We ran r2SCAN+U on Hg2NiPoO6 (R-3) and found that its magnetic moment per formula unit is 0.00 μB.